BaCrAs in P4/nmm / r2SCAN+rVV10 / conventional cell volume: 153.0 Å³ / number of formula units Z: 2
ScPd5I2 in I4/mmm / PBE+D3(BJ) / unit cell volume (16 atoms): 319.6 Å³
NaOH·2H2O in P-1 / r2SCAN+rVV10 / cell volume V (18 atoms): 149.2 Å³
Ti2Si in P63/mmc / r²SCAN / volume of the conventional unit cell: 89.76 Å³ / number of atoms in the cell: 6
Al3AsSb2 in Cm / PET-OMat-S (machine-learned potential) / volume of the unit cell: 668.6 Å³ / number of formula units Z: 4
3R-MoSe2 in R3m / vdW-DF-C09 / volume of the conventional unit cell (hexagonal axes): 182.7 Å³ / number of atoms in the cell: 9
MoSTe in R3m / r2SCAN+rVV10 / conventional cell volume (hexagonal axes): 193.0 Å³ / number of atoms in the cell: 9
Zn2SiGeSb4 in Pc / LDA / volume of the unit cell: 429.4 Å³ / number of formula units Z: 2
MgNbVO2F8 in Cm / SevenNet-l3i5+D3(BJ) (machine-learned potential) / volume of the conventional unit cell: 397.5 Å³ / number of atoms in the cell: 26
Ca3Au2Bi2 in Cmmm / r2SCAN+rVV10 / unit cell volume (14 atoms): 369.0 Å³
Sr2MnO4 in I4/mmm / vdW-DF / unit cell volume (Z = 2): 190.2 Å³ / volume per atom: 13.58 Å³
Zr6Si in Fmmm / r²SCAN / cell volume: 3669 Å³ / number of formula units Z: 24 / volume per atom: 21.84 Å³
Al3P2Sb in P3m1 / TPSS / volume of the unit cell (Z = 1): 140.9 Å³
C18H42B20 in P-1 / r2SCAN+rVV10 / volume of the conventional unit cell (Z = 1): 708.8 Å³ / volume per atom: 8.860 Å³
PdPtCd4MgZn in Fmm2 / PET-OMAD-S (machine-learned potential) / conventional cell volume (Z = 8): 1103 Å³
layered lithium niobite / r2SCANh / volume of the conventional unit cell: 75.52 Å³ / number of formula units Z: 2